## YSc2Zn2 [P4/mbm]
DFT-r2SCAN results
cell volume per atom: 22 Å³ per atom

## Ba2MgO2Cl2 [I4/mmm]
DFT-r2SCAN results
number of electrons in occupied 5p states per Ba atom: 6.0
band center ε_5p − E_VBM of occupied Ba states: -11.09 eV
number of electrons in occupied 2p states per O atom: 5.5
band center ε_2p − E_VBM of occupied O states: -1.12 eV
number of electrons in occupied 3p states per Cl atom: 5.8
band center ε_3p − E_VBM of occupied Cl states: -3.16 eV

## a-Si0.56B0.44O1.78
r2SCAN+rVV10 results
remark: a learned potential made the glass
ρ: 2.056 g/cm^3
modulus of elasticity in tension: 41.872 GPa
⟨CN_cation⟩: 3.560
average bond length: 1.524 Å
formation energy: -2.789 eV/atom

## CsNbO2F2 [Pc]
DFT-r2SCAN results
cell volume per atom: 17 Å³ per atom

## RbY(TeO3)2 [Pnma]
rVV10 results
calculated Eg^dir: 2.86 eV

## Heusler TaRu2Al
BEEF-vdW results
cell volume per atom: 15 Å³ per atom

## Tl9CeTe6 [I4/m]
r2SCAN+rVV10 results
net magnetization: 0.022 T

## TlGaF6 [R-3]
DFT-r2SCAN results
electronic dielectric permittivity εel (r2SCAN meta-GGA): 2.60

## Sr2LaGaO5 [Fmmm], holes in the valence band
r2SCAN+SOC results
Seebeck coefficient at 300 K and a carrier concentration of 1e+18 cm⁻³: 600 μV K⁻¹
Seebeck coefficient at 300 K and a carrier concentration of 1e+19 cm⁻³: 403 μV K⁻¹
Seebeck coefficient at 300 K and a carrier concentration of 1e+20 cm⁻³: 216 μV K⁻¹
Seebeck coefficient at 300 K and a carrier concentration of 1e+21 cm⁻³: 77 μV K⁻¹

## TiAuSi2 [Cmcm]
DFT-r2SCAN results
calculated electronic band gap Eg with SOC included: 0.00 eV

## Cu2CdSnTe2Se2 [Fmm2], electrons as charge carriers
HSE06+SOC results
Seebeck coefficient at 900 K and a carrier concentration of 1e+18 cm⁻³: -192 μV K⁻¹
Seebeck coefficient at 900 K and a carrier concentration of 1e+19 cm⁻³: -253 μV K⁻¹
Seebeck coefficient at 900 K and a carrier concentration of 1e+20 cm⁻³: -117 μV K⁻¹

## Sc5SbS4 [Immm]
DFT-r2SCAN results
minimum Sc–S interatomic distance: 2.57 Å
minimum Sc–Sb interatomic distance: 2.70 Å